r²SCAN gives Au₃GeSb₂ in I4/mmm, #139 an average partial charge on gold by Bader partitioning of -0.55 e, an average partial charge on germanium by Bader partitioning of 0.50 e and an average partial charge on antimony by Bader partitioning of 0.57 e. r²SCAN predicts that Ca2BiVO6 in Cmc21 has an absolute value of the nuclear quadrupole coupling constant of bismuth of 316 MHz, a maximum bismuth nuclear quadrupole resonance (NQR) frequency of 52.4 MHz, an electric field gradient Vzz at V of -3.40 ×10²¹ V/m², a V-site field-gradient asymmetry parameter of 0.48, an absolute value of the nuclear quadrupole coupling constant of vanadium of 4.28 MHz and a maximum vanadium nuclear quadrupole resonance (NQR) frequency of 0.895 MHz. HSE06 gives Zn₇CoTa₁₆N₃₂ in P1, #1 a calculated band-gap energy of 1.96 eV. r²SCAN predicts that YTaSi in I4/mmm, #139 has a size of the spin moment per yttrium atom with spin-orbit interaction included of 0.18 μB.